Formula	Space group	Method	Result
La$_{2}$Pt$_{3}$In$_{5}$	Cmc2$_{1}$	r2SCAN	distance to the convex hull 0.0 meV/atom; cohesive energy E$_{c}$ 4.58 eV per atom; DOS at E$_{F}$ 0.56 per eV per atom; γ$_{bare}$ 13.1 mJ/(mol K²); calculated density 10.45 g/cc; spin-orbit-corrected formation energy per atom -0.878 eV per atom
V$_{3}$IrN	Cmcm	r2SCAN	distance to the convex hull 54 meV/atom; cohesive energy E$_{c}$ 6.03 eV per atom; DOS at E$_{F}$ 0.76 per eV per atom; γ$_{bare}$ 9.00 mJ/(mol K²); calculated density 10.05 g/cc; spin-orbit-corrected formation energy per atom -0.848 eV per atom
CuTa2S6	C2/m	r²SCAN+rVV10	distance to the convex hull 70 meV/atom; cohesive energy E$_{c}$ 5.23 eV per atom; DOS at E$_{F}$ 0.37 per eV per atom; γ$_{bare}$ 7.83 mJ/(mol K²); calculated density 5.87 g/cc; spin-orbit-corrected formation energy per atom -0.864 eV per atom
Ti$_{5}$TaSn$_{2}$	P$\bar{4}$m2	r2SCAN	distance to the convex hull 36 meV/atom; cohesive energy E$_{c}$ 5.02 eV per atom; DOS at E$_{F}$ 1.00 per eV per atom; γ$_{bare}$ 18.88 mJ/(mol K²); calculated density 7.50 g/cc; spin-orbit-corrected formation energy per atom -0.286 eV per atom
Ti$_{2}$In$_{2}$C	R$\bar{3}$m	r2SCAN	distance to the convex hull 34 meV/atom; cohesive energy E$_{c}$ 4.96 eV per atom; DOS at E$_{F}$ 0.41 per eV per atom; γ$_{bare}$ 4.85 mJ/(mol K²); calculated density 6.56 g/cc
WMnIr$_{6}$	P$\bar{6}$m2	r2SCAN	distance to the convex hull 0.0 meV/atom; cohesive energy E$_{c}$ 7.05 eV per atom; DOS at E$_{F}$ 0.53 per eV per atom; γ$_{bare}$ 9.92 mJ/(mol K²); calculated density 20.31 g/cc; spin-orbit-corrected formation energy per atom -0.306 eV per atom
Cu$_{3}$Zn$_{7}$	C2/m	r2SCAN	distance to the convex hull 43 meV/atom; cohesive energy E$_{c}$ 2.26 eV per atom; DOS at E$_{F}$ 0.21 per eV per atom; γ$_{bare}$ 4.9 mJ/(mol K²); calculated density 8.31 g/cc
CrMn2Rh	P4/mmm	r2SCAN	distance to the convex hull 7 meV/atom; cohesive energy E$_{c}$ 4.18 eV per atom; DOS at E$_{F}$ 0.29 per eV per atom; γ$_{bare}$ 2.76 mJ/(mol K²); calculated density 7.81 g/cc
TaRhPt	Imm2	r2SCAN	distance to the convex hull 69 meV/atom; cohesive energy E$_{c}$ 7.01 eV per atom; DOS at E$_{F}$ 0.60 per eV per atom; γ$_{bare}$ 4.29 mJ/(mol K²); calculated density 17.17 g/cc; spin-orbit-corrected formation energy per atom -0.652 eV per atom
La$_{3}$In$_{2}$	Immm	r2SCAN	distance to the convex hull 17 meV/atom; cohesive energy E$_{c}$ 3.87 eV per atom; DOS at E$_{F}$ 0.74 per eV per atom; γ$_{bare}$ 8.65 mJ/(mol K²); calculated density 6.67 g/cc
YTiSb	I4/mmm	r2SCAN	distance to the convex hull 54 meV/atom; cohesive energy E$_{c}$ 4.66 eV per atom; DOS at E$_{F}$ 0.60 per eV per atom; γ$_{bare}$ 4.23 mJ/(mol K²); calculated density 6.00 g/cc; spin-orbit-corrected formation energy per atom -0.879 eV per atom
La$_{8}$IrAg$_{2}$	C2/m	r2SCAN	distance to the convex hull 44 meV/atom; cohesive energy E$_{c}$ 4.29 eV per atom; DOS at E$_{F}$ 1.04 per eV per atom; γ$_{bare}$ 27.0 mJ/(mol K²); calculated density 7.21 g/cc; spin-orbit-corrected formation energy per atom -0.256 eV per atom
Y$_{6}$MnAl$_{2}$	P$\bar{6}$2m	r2SCAN	distance to the convex hull 38 meV/atom; cohesive energy E$_{c}$ 4.11 eV per atom; DOS at E$_{F}$ 0.59 per eV per atom; γ$_{bare}$ 12.51 mJ/(mol K²); calculated density 4.29 g/cc
BaPtCuIn$_{5}$	Imm2	r2SCAN	distance to the convex hull 29 meV/atom; cohesive energy E$_{c}$ 3.43 eV per atom; DOS at E$_{F}$ 0.33 per eV per atom; γ$_{bare}$ 6.16 mJ/(mol K²); calculated density 8.36 g/cc; spin-orbit-corrected formation energy per atom -0.477 eV per atom
Ac$_{2}$MnSbS$_{6}$	P2$_{1}$/c	r2SCAN	distance to the convex hull 14 meV/atom; cohesive energy E$_{c}$ 4.63 eV per atom; DOS at E$_{F}$ 0.12 per eV per atom; γ$_{bare}$ 2.9 mJ/(mol K²); calculated density 5.68 g/cc; spin-orbit-corrected formation energy per atom -1.565 eV per atom
Ba$_{2}$AgTe$_{4}$	P$\bar{4}$m2	r²SCAN+rVV10	distance to the convex hull 29 meV/atom; cohesive energy E$_{c}$ 3.75 eV per atom; DOS at E$_{F}$ 0.40 per eV per atom; γ$_{bare}$ 6.65 mJ/(mol K²); calculated density 6.23 g/cc; spin-orbit-corrected formation energy per atom -1.235 eV per atom
Eu$_{3}$Re$_{2}$O$_{10}$	C2/m	r2SCAN	distance to the convex hull 32 meV/atom; cohesive energy E$_{c}$ 5.88 eV per atom; DOS at E$_{F}$ 0.84 per eV per atom; γ$_{bare}$ 29.7 mJ/(mol K²); calculated density 8.52 g/cc; spin-orbit-corrected formation energy per atom -2.549 eV per atom
Zr$_{6}$C$_{5}$O	C2/m	r2SCAN	distance to the convex hull 0.0 meV/atom; cohesive energy E$_{c}$ 7.63 eV per atom; DOS at E$_{F}$ 0.21 per eV per atom; γ$_{bare}$ 5.9 mJ/(mol K²); calculated density 6.68 g/cc
YZrAu$_{4}$	P4/mmm	r2SCAN	distance to the convex hull 4 meV/atom; cohesive energy E$_{c}$ 4.69 eV per atom; DOS at E$_{F}$ 0.33 per eV per atom; γ$_{bare}$ 4.62 mJ/(mol K²); calculated density 13.59 g/cc; spin-orbit-corrected formation energy per atom -0.797 eV per atom
Nb3V4Fe2	P-1	r2SCAN	distance to the convex hull 5 meV/atom; cohesive energy E$_{c}$ 5.33 eV per atom; DOS at E$_{F}$ 0.79 per eV per atom; γ$_{bare}$ 16.83 mJ/(mol K²); calculated density 7.58 g/cc
Sc$_{3}$PtGa$_{3}$Ge$_{2}$	P$\bar{6}$2m	r2SCAN	distance to the convex hull 0.0 meV/atom; cohesive energy E$_{c}$ 4.62 eV per atom; DOS at E$_{F}$ 0.51 per eV per atom; γ$_{bare}$ 10.80 mJ/(mol K²); calculated density 7.24 g/cc; spin-orbit-corrected formation energy per atom -0.834 eV per atom
Fe$_{10}$ZnAl$_{5}$	I422	r2SCAN	distance to the convex hull 148 meV/atom; cohesive energy E$_{c}$ 4.20 eV per atom; DOS at E$_{F}$ 0.33 per eV per atom; γ$_{bare}$ 12.3 mJ/(mol K²); calculated density 6.22 g/cc
CeAc2CuS5	Cmc21	r2SCAN	distance to the convex hull 10 meV/atom; cohesive energy E$_{c}$ 5.43 eV per atom; DOS at E$_{F}$ 0.19 per eV per atom; γ$_{bare}$ 4.05 mJ/(mol K²); calculated density 6.19 g/cc; spin-orbit-corrected formation energy per atom -2.130 eV per atom
Ba2Pt5Si	I4mm	r2SCAN	distance to the convex hull 99 meV/atom; cohesive energy E$_{c}$ 5.44 eV per atom; DOS at E$_{F}$ 0.33 per eV per atom; γ$_{bare}$ 6.24 mJ/(mol K²); calculated density 11.66 g/cc; spin-orbit-corrected formation energy per atom -0.748 eV per atom